Simulation summary

At the OFR2 level, Al1 Cu1 Pt2 (P4/mmm, #123) shows a conventional cell volume (Z = 1) of 54.51 Å³. According to r2SCAN meta-GGA, Cd2 Ge1 O4 (Pbam, #55) has a conventional cell volume of 162.4 Å³, a number of atoms in the cell of 14 and a volume per atom of 11.60 Å³. According to r²SCAN+U, Cr1 Li1 Mn3 O8 (R3m, #160) has a conventional cell volume (hexagonal axes) of 406.8 Å³, a number of formula units Z of 3 and a volume per atom of 10.43 Å³. According to r2SCAN meta-GGA, C18 Rh17 Sb1 V36 (P-6m2, #187) has a conventional cell volume of 824.4 Å³ and a number of atoms in the cell of 72. According to r2SCAN meta-GGA, Co5 Fe4 Ti1 (P4/m, #83) has a conventional cell volume (Z = 1) of 118.1 Å³. At the MEAM (force field) level, L11 CoPt (R-3m) shows a conventional cell volume (hexagonal axes, 6 atoms) of 81.72 Å³. According to HSE06 hybrid DFT, Bi3 Lu1 O6 (R-3, #148) has a conventional cell volume (hexagonal axes) of 1031 Å³ and a number of atoms in the cell of 60. According to GGA-PBEsol, Al4 Ge1 Sn1 Te2 (I-4, #82) has a conventional cell volume of 452.9 Å³ and a number of formula units Z of 2. According to rev-vdW-DF2, C2 Cl4 F2 (P2<sub>1</sub>/c, #14) has a conventional cell volume of 316.6 Å³ and a number of atoms in the cell of 16. According to r²SCANh, Cu4 Fe2 O5 (Pc, #7) has a conventional cell volume of 304.9 Å³ and a number of formula units Z of 2. According to r2SCAN meta-GGA, As3 Cd2 I1 (C2/c, #15) has a conventional cell volume (24 atoms) of 653.0 Å³. At the SevenNet-0 (machine-learned potential) level, Li1 O2 Sc1 (R-3m, #166) shows a conventional cell volume (hexagonal axes, Z = 3) of 153.5 Å³. At the PET-OMat-S (machine-learned potential) level, As1 Mg2 Rb2 Sb1 (P4mm, #99) shows a conventional cell volume of 193.5 Å³ and a number of formula units Z of 1. According to GGA-PBEsol, Ag8 Li1 (P-3m1, #164) has a conventional cell volume (Z = 1) of 148.3 Å³. At the GGA-PBEsol level, Ag1 In1 Se3 Zn1 (Cm, #8) shows a conventional cell volume of 306.7 Å³ and a number of atoms in the cell of 12. According to r2SCAN meta-GGA, ordered Cd<sub>0.25</sub>Hg<sub>0.5</sub>Zn<sub>0.25</sub>Te (I-4, #82) has a conventional cell volume (16 atoms) of 534.6 Å³. According to r2SCAN meta-GGA, Ba2 Rh5 Sn4 (Fmmm, #69) has a conventional cell volume of 1012 Å³ and a number of formula units Z of 4. According to GGA-PBE, Al1 B1 Ga2 N4 (Pm, #6) has a conventional cell volume (Z = 1) of 79.41 Å³ and a volume per atom of 9.927 Å³. According to GGA-PBEsol, Ag2 Ca1 Cd2 (I4/mmm, #139) has a conventional cell volume (10 atoms) of 225.2 Å³ and a volume per atom of 22.52 Å³. At the r2SCAN meta-GGA level, Ba1 N4 W1 Zr1 (I-4, #82) shows a conventional cell volume (Z = 2) of 292.0 Å³. At the GGA-PBEsol level, In3 Ir2 Mg3 Rh1 (P-62m, #189) shows a conventional cell volume of 155.0 Å³, a number of atoms in the cell of 9 and a volume per atom of 17.22 Å³. According to r2SCAN meta-GGA, Re2CrMoO12 (I4/mmm) has a conventional cell volume (Z = 2) of 411.3 Å³ and a volume per atom of 12.85 Å³. At the SevenNet-l3i5 (machine-learned potential) level, Nb2MoCo (P4/mmm) shows a conventional cell volume (4 atoms) of 64.24 Å³. At the GGA-PBEsol level, Ga1 N2 Sc1 (P3m1, #156) shows a conventional cell volume of 51.15 Å³, a number of formula units Z of 1 and a volume per atom of 12.79 Å³.